First-principles data

Q: What does r2SCAN meta-GGA give for rhombohedral Zn2Co3Ta2 (R-3m, rhombohedral)?
A: The E_hull is 123 meV per atom, the atomisation energy per atom is 4.80 eV per atom, the electronic DOS g(EF) is 0.36 per eV per atom, the bare Sommerfeld coefficient is 5.88 mJ/(mol K²), the mass density is 11.39 g cm⁻³ and the formation energy E_f calculated with spin–orbit coupling (SOC) is -0.089 eV per atom.